First-principles data

* CaAlO(BO₃) (Ccc2), Al-on-B antisite defect (Al_B): r2SCAN with HSE06 band edges ZPL energy for electron capture by the +1 charge state 5.08 eV, Franck-Condon shift d_FC for capture of an electron by a center of charge +1 1.39 eV, mean phonon energy ħω for electron capture at q = +1 71 meV, lower-bound estimate of the Huang–Rhys parameter S for electron trapping in charge state +1 19.5, classical ΔE_b for nonradiative electron capture at charge +1 2.46 eV, photoluminescence peak energy for radiative recombination of a conduction-band electron with the defect in charge state +1 3.70 eV
* perovskite potassium magnesium fluoride, Sc substitutional on Mg (Sc_Mg): r2SCAN with HSE06 band edges 0–0 transition energy for hole capture starting from charge state 0 8.03 eV, reorganisation energy λ for hole capture by a centre of charge 0 1.69 eV, average phonon energy ⟨ħω⟩ for hole trapping at a defect of charge 0 58 meV, lower-bound Huang-Rhys factor for capture of a hole by the defect with charge 0 29.0, classical barrier for nonradiative hole capture in charge state 0 5.93 eV, luminescence peak if a centre of charge 0 captures a hole radiatively 6.34 eV
* anatase (titanium dioxide), Au interstitial (Auᵢ): r2SCAN with HSE06 band edges (remark: further charges may be stable) 0–0 transition energy for hole capture starting from charge state +1 2.26 eV, reorganisation energy λ for hole capture by a centre of charge +1 1.07 eV, average phonon energy ⟨ħω⟩ for hole trapping at a defect of charge +1 51 meV, lower-bound Huang-Rhys factor for capture of a hole by the defect with charge +1 20.9, luminescence peak if a centre of charge +1 captures a hole radiatively 1.19 eV
* LiTaO₂ (P6₃/mmc), Ta vacancy defect (Vac_Ta): r2SCAN with HSE06 band edges ZPL energy for electron capture by the -1 charge state 1.58 eV, Franck-Condon shift d_FC for capture of an electron by a center of charge -1 0.39 eV, mean phonon energy ħω for electron capture at q = -1 69 meV, lower-bound estimate of the Huang–Rhys parameter S for electron trapping in charge state -1 5.7, classical ΔE_b for nonradiative electron capture at charge -1 0.89 eV, photoluminescence peak energy for radiative recombination of a conduction-band electron with the defect in charge state -1 1.18 eV
* tetragonal perovskite strontium stannate, N substitutional on O (N_O), site 4a at 0 0 0.25: r2SCAN with HSE06 band edges 0–0 transition energy for hole capture starting from charge state -1 2.32 eV, reorganisation energy λ for hole capture by a centre of charge -1 1.04 eV, average phonon energy ⟨ħω⟩ for hole trapping at a defect of charge -1 46 meV, lower-bound Huang-Rhys factor for capture of a hole by the defect with charge -1 22.3, classical barrier for nonradiative hole capture in charge state -1 0.40 eV, luminescence peak if a centre of charge -1 captures a hole radiatively 1.28 eV
* platinum tetrafluoride (Fdd2), F vacancy defect (Vac_F), site 16b at 0.12 0.09 0.78: r2SCAN with HSE06 band edges (remark: further charges may be stable) 0–0 transition energy for hole capture starting from charge state -1 2.81 eV, reorganisation energy λ for hole capture by a centre of charge -1 0.42 eV, average phonon energy ⟨ħω⟩ for hole trapping at a defect of charge -1 34 meV, lower-bound Huang-Rhys factor for capture of a hole by the defect with charge -1 12.3, classical barrier for nonradiative hole capture in charge state -1 3.36 eV, luminescence peak if a centre of charge -1 captures a hole radiatively 2.39 eV
* Zn₂GeSiN₄ (I-4), N vacancy defect (Vac_N): r2SCAN with HSE06 band edges 0–0 transition energy for hole capture starting from charge state 0 3.13 eV, reorganisation energy λ for hole capture by a centre of charge 0 0.67 eV, average phonon energy ⟨ħω⟩ for hole trapping at a defect of charge 0 58 meV, lower-bound Huang-Rhys factor for capture of a hole by the defect with charge 0 11.5, classical barrier for nonradiative hole capture in charge state 0 2.26 eV, luminescence peak if a centre of charge 0 captures a hole radiatively 2.46 eV
* Cd4SeS3 (Pmn21), Li on Cd's site, site 2a at 0 0.16 0: r2SCAN+rVV10 with HSE06 band edges (remark: further charges may be stable) ZPL energy for electron capture by the 0 charge state 1.72 eV, Franck-Condon shift d_FC for capture of an electron by a center of charge 0 0.63 eV, mean phonon energy ħω for electron capture at q = 0 19 meV, lower-bound estimate of the Huang–Rhys parameter S for electron trapping in charge state 0 33.3, classical ΔE_b for nonradiative electron capture at charge 0 0.48 eV, photoluminescence peak energy for radiative recombination of a conduction-band electron with the defect in charge state 0 1.09 eV
* BiB₂O₄F (P3₂), native F interstitial (Fᵢ): r2SCAN with HSE06 band edges ZPL energy for electron capture by the 0 charge state 4.71 eV, Franck-Condon shift d_FC for capture of an electron by a center of charge 0 2.31 eV, mean phonon energy ħω for electron capture at q = 0 76 meV, classical ΔE_b for nonradiative electron capture at charge 0 0.62 eV, photoluminescence peak energy for radiative recombination of a conduction-band electron with the defect in charge state 0 2.40 eV, luminescence band width at room temperature for capture of an electron by the defect with charge 0 1.04 eV
* monoclinic ZrO2 (P21/c), interstitial Zr: r2SCAN with HSE06 band edges (remark: further charges may be stable) 0–0 transition energy for hole capture starting from charge state +3 2.81 eV, reorganisation energy λ for hole capture by a centre of charge +3 0.81 eV, average phonon energy ⟨ħω⟩ for hole trapping at a defect of charge +3 71 meV, lower-bound Huang-Rhys factor for capture of a hole by the defect with charge +3 11.4, classical barrier for nonradiative hole capture in charge state +3 1.24 eV, luminescence peak if a centre of charge +3 captures a hole radiatively 2.00 eV
* SrGa2O4 (P21), interstitial O: r2SCAN with HSE06 band edges 0–0 transition energy for hole capture starting from charge state -1 2.82 eV
* V₂O₃(SeO₃)₂ (P2₁/c), H interstitial (Hᵢ): r2SCAN+rVV10 with HSE06 band edges (remark: further charges may be stable) 0–0 transition energy for hole capture starting from charge state 0 2.40 eV, reorganisation energy λ for hole capture by a centre of charge 0 0.65 eV, average phonon energy ⟨ħω⟩ for hole trapping at a defect of charge 0 82 meV, lower-bound Huang-Rhys factor for capture of a hole by the defect with charge 0 7.9, classical barrier for nonradiative hole capture in charge state 0 1.18 eV, luminescence peak if a centre of charge 0 captures a hole radiatively 1.75 eV